Compound & Space group & Case & Functional & Remark & Result \\
\hline
La$_{8}$IrCu$_{2}$ & C2/m & - & DFT-r2SCAN & - & resistivity times mean free path along worst axis 31.6 ×10⁻¹⁶ Ω m² \\
KYbBr$_{3}$ & Pm$\bar{3}$m & - & DFT-r2SCAN & - & volume 35.0 Å³/atom \\
Co1 O6 Sr2 Ta1 & Fm-3m, #225 & vacancy on the O sublattice (V_O) & r²SCAN with HSE06 band edges & further charges may be stable & emission width at 300 K (electron capture at charge +2) 0.54 eV \\
V5Pt & Cmmm & - & DFT-HSE06 & - & lowest optical phonon at the zone centre (negative if imaginary) 140.2 cm⁻¹ \\
KNiAl2(PO4)3·2H2O & C2/c & - & r²SCAN+U & without LO-TO splitting & highest zone-center phonon 3556 cm-1 \\
SrNb$_{2}$O$_{4}$ & Pbcm & - & DFT-r2SCAN & - & vibrational free energy (50 K) 68 meV/atom; vibrational free energy (100 K) 67 meV/atom; vibrational free energy (200 K) 60 meV/atom; vibrational free energy (298 K) 45 meV/atom; vibrational free energy (600 K) -34 meV/atom; vibrational free energy (1000 K) -195 meV/atom \\
Sc3CrO6 & R-3 & - & DFT-r2SCAN & - & bulk modulus 192 GPa \\
Lu3TaO7 & C2221 & - & DFT-r2SCAN & - & hole mass (along a) 1.2 m_e; hole mass (along b) 2.5 m_e; hole mass (along c) 3.2 m_e \\